DFT results

C18H12N2O4Zn (space group P-1)
functional: r2SCAN+rVV10
rate of change of the band gap with pressure: 124 meV/GPa
calculated derivative of the band gap with respect to ln V: -1.27 eV
calculated derivative of the smallest direct gap with respect to ln V: -1.27 eV
bulk modulus (K): 10.2 GPa

RhSbSe (space group Pca21)
functional: r²SCAN
rate of change of the band gap with pressure: 1.1 meV/GPa
calculated derivative of the band gap with respect to ln V: -0.14 eV
calculated derivative of the smallest direct gap with respect to ln V: -0.10 eV
bulk modulus (K): 123 GPa

Rb2PdF6 (space group P63mc)
functional: r²SCAN
rate of change of the band gap with pressure: -2.6 meV/GPa
calculated derivative of the band gap with respect to ln V: 0.06 eV
calculated derivative of the smallest direct gap with respect to ln V: 0.02 eV
bulk modulus (K): 24.7 GPa

BaSi2O4(OH)2·2H2O (space group P21/c)
functional: r²SCAN
rate of change of the band gap with pressure: 96.8 meV/GPa
calculated derivative of the band gap with respect to ln V: -4.19 eV
calculated derivative of the smallest direct gap with respect to ln V: -4.19 eV
bulk modulus (K): 43.3 GPa

K3Gd(BO3)2 (space group Pnnm)
functional: r²SCAN
rate of change of the band gap with pressure: 79.7 meV/GPa
calculated derivative of the band gap with respect to ln V: -5.15 eV
calculated derivative of the smallest direct gap with respect to ln V: -5.15 eV
logarithmic volume derivative of the magnetic moment: 0.01
bulk modulus (K): 64.7 GPa

YPSe2S2 (space group P-1)
functional: r2SCAN+rVV10
rate of change of the band gap with pressure: -64.7 meV/GPa
calculated derivative of the band gap with respect to ln V: 1.35 eV
calculated derivative of the smallest direct gap with respect to ln V: 1.11 eV
bulk modulus (K): 20.9 GPa

In(SeO3)(OH) (space group P-1)
functional: r²SCAN
rate of change of the band gap with pressure: 87.6 meV/GPa
calculated derivative of the band gap with respect to ln V: -3.64 eV
calculated derivative of the smallest direct gap with respect to ln V: -3.64 eV
bulk modulus (K): 41.5 GPa

AgScS2 (space group P3m1)
functional: r²SCAN
rate of change of the band gap with pressure: -31.1 meV/GPa
calculated derivative of the band gap with respect to ln V: 2.30 eV
calculated derivative of the smallest direct gap with respect to ln V: 1.01 eV
bulk modulus (K): 74.0 GPa

LaCuO3 (space group Pm-3m)
functional: r²SCAN
rate of change of the band gap with pressure: 4.0 meV/GPa
calculated derivative of the band gap with respect to ln V: -0.78 eV
calculated derivative of the smallest direct gap with respect to ln V: -0.68 eV
logarithmic volume derivative of the magnetic moment: 0.16
bulk modulus (K): 194 GPa

AuAsO2 (space group C2)
functional: r2SCAN+rVV10
rate of change of the band gap with pressure: -123 meV/GPa
calculated derivative of the band gap with respect to ln V: 4.34 eV
calculated derivative of the smallest direct gap with respect to ln V: 4.34 eV
bulk modulus (K): 35.3 GPa

SnNbMoO6 (space group P42nm)
functional: r2SCAN+U
rate of change of the band gap with pressure: -13.2 meV/GPa
calculated derivative of the band gap with respect to ln V: 2.79 eV
calculated derivative of the smallest direct gap with respect to ln V: 2.76 eV
logarithmic volume derivative of the magnetic moment: 0.15
bulk modulus (K): 212 GPa

double perovskite La2MgHfO6
functional: r²SCAN
rate of change of the band gap with pressure: 7.1 meV/GPa
calculated derivative of the band gap with respect to ln V: -1.06 eV
calculated derivative of the smallest direct gap with respect to ln V: -0.79 eV
bulk modulus (K): 150 GPa

Y11Ta5O28 (space group Pm)
functional: r²SCAN
rate of change of the band gap with pressure: -5.3 meV/GPa
calculated derivative of the band gap with respect to ln V: 0.92 eV
calculated derivative of the smallest direct gap with respect to ln V: 0.16 eV
bulk modulus (K): 174 GPa

SmCuO2 (space group R-3m)
functional: r²SCAN
remark: 4f levels left out
rate of change of the band gap with pressure: 4.0 meV/GPa
calculated derivative of the band gap with respect to ln V: -0.49 eV
calculated derivative of the smallest direct gap with respect to ln V: -0.36 eV
bulk modulus (K): 120 GPa

PdSnS (space group Pca21)
functional: r²SCAN
rate of change of the band gap with pressure: 20.2 meV/GPa
calculated derivative of the band gap with respect to ln V: -2.11 eV
calculated derivative of the smallest direct gap with respect to ln V: 0.24 eV
bulk modulus (K): 104 GPa

Ba2Mn2PO3F7 (space group P21/c)
functional: r2SCAN+U
rate of change of the band gap with pressure: 22.1 meV/GPa
calculated derivative of the band gap with respect to ln V: -1.23 eV
calculated derivative of the smallest direct gap with respect to ln V: -1.28 eV
logarithmic volume derivative of the magnetic moment: 0.02
bulk modulus (K): 55.8 GPa

LiLa(CO3)2 (space group C2/c)
functional: r²SCAN
rate of change of the band gap with pressure: 65.7 meV/GPa
calculated derivative of the band gap with respect to ln V: -6.15 eV
calculated derivative of the smallest direct gap with respect to ln V: -6.22 eV
bulk modulus (K): 93.5 GPa

IrTe6I3 (space group R-3c)
functional: r2SCAN+rVV10
rate of change of the band gap with pressure: -63.7 meV/GPa
calculated derivative of the band gap with respect to ln V: 1.21 eV
calculated derivative of the smallest direct gap with respect to ln V: 1.21 eV
bulk modulus (K): 18.9 GPa

C4H4CoN2O6V2 (space group C2/c)
functional: r2SCAN+rVV10
rate of change of the band gap with pressure: -6.3 meV/GPa
calculated derivative of the band gap with respect to ln V: 0.32 eV
calculated derivative of the smallest direct gap with respect to ln V: 0.33 eV
logarithmic volume derivative of the magnetic moment: -0.16
bulk modulus (K): 50.5 GPa

ZnGeTeO6 (space group P312)
functional: r²SCAN
rate of change of the band gap with pressure: 40.0 meV/GPa
calculated derivative of the band gap with respect to ln V: -5.77 eV
calculated derivative of the smallest direct gap with respect to ln V: -5.23 eV
bulk modulus (K): 144 GPa

potassium triselenide (space group Cmc21)
functional: r2SCAN+rVV10
rate of change of the band gap with pressure: 11.5 meV/GPa
calculated derivative of the band gap with respect to ln V: -0.23 eV
calculated derivative of the smallest direct gap with respect to ln V: -0.36 eV
bulk modulus (K): 19.8 GPa

Na3Ca2AuO6 (space group C2/m)
functional: r²SCAN
rate of change of the band gap with pressure: -4.1 meV/GPa
calculated derivative of the band gap with respect to ln V: 0.32 eV
calculated derivative of the smallest direct gap with respect to ln V: 0.18 eV
bulk modulus (K): 79.2 GPa

NiPt3O6 (space group Cmmm)
functional: r2SCAN+U
rate of change of the band gap with pressure: 3.9 meV/GPa
calculated derivative of the band gap with respect to ln V: -0.87 eV
calculated derivative of the smallest direct gap with respect to ln V: -0.52 eV
logarithmic volume derivative of the magnetic moment: 0.02
bulk modulus (K): 222 GPa

CrNb2O6 (space group P42/mnm)
functional: r2SCAN+U
rate of change of the band gap with pressure: 6.9 meV/GPa
calculated derivative of the band gap with respect to ln V: -1.64 eV
calculated derivative of the smallest direct gap with respect to ln V: -1.74 eV
logarithmic volume derivative of the magnetic moment: 0.19
bulk modulus (K): 237 GPa

BaYCuO3 (space group Cmcm)
functional: r²SCAN
rate of change of the band gap with pressure: 72.8 meV/GPa
calculated derivative of the band gap with respect to ln V: -3.31 eV
calculated derivative of the smallest direct gap with respect to ln V: -4.93 eV
bulk modulus (K): 45.4 GPa

Sr2ZnBi2 (space group Pbcm)
functional: r2SCAN+rVV10
rate of change of the band gap with pressure: -51.8 meV/GPa
calculated derivative of the band gap with respect to ln V: 1.78 eV
bulk modulus (K): 34.3 GPa

In2(CN2)3 (space group R-3c)
functional: r²SCAN
rate of change of the band gap with pressure: 24.1 meV/GPa
calculated derivative of the band gap with respect to ln V: -1.65 eV
calculated derivative of the smallest direct gap with respect to ln V: -1.65 eV
bulk modulus (K): 68.3 GPa

Tl3FeCl5 (space group I422)
functional: r2SCAN+U+rVV10
rate of change of the band gap with pressure: -35.6 meV/GPa
calculated derivative of the band gap with respect to ln V: 0.85 eV
calculated derivative of the smallest direct gap with respect to ln V: 1.03 eV
logarithmic volume derivative of the magnetic moment: 0.01
bulk modulus (K): 23.7 GPa

PbCo2(HPO3)3 (space group Cm)
functional: r2SCAN+U
rate of change of the band gap with pressure: 9.2 meV/GPa
calculated derivative of the band gap with respect to ln V: -0.64 eV
calculated derivative of the smallest direct gap with respect to ln V: -0.57 eV
logarithmic volume derivative of the magnetic moment: 0.01
bulk modulus (K): 69.1 GPa

C17H18O3 (space group P-1)
functional: r2SCAN+rVV10
rate of change of the band gap with pressure: -71.5 meV/GPa
calculated derivative of the band gap with respect to ln V: 0.95 eV
calculated derivative of the smallest direct gap with respect to ln V: 0.55 eV
bulk modulus (K): 13.3 GPa

SrSiAs2 (space group I-42d)
functional: r2SCAN+rVV10
rate of change of the band gap with pressure: -45.0 meV/GPa
calculated derivative of the band gap with respect to ln V: 2.09 eV
calculated derivative of the smallest direct gap with respect to ln V: 6.02 eV
bulk modulus (K): 46.6 GPa

MnSn2(BO3)2 (space group C2/m)
functional: r2SCAN+U+rVV10
rate of change of the band gap with pressure: -219 meV/GPa
calculated derivative of the band gap with respect to ln V: 7.10 eV
calculated derivative of the smallest direct gap with respect to ln V: 7.55 eV
logarithmic volume derivative of the magnetic moment: 0.02
bulk modulus (K): 32.4 GPa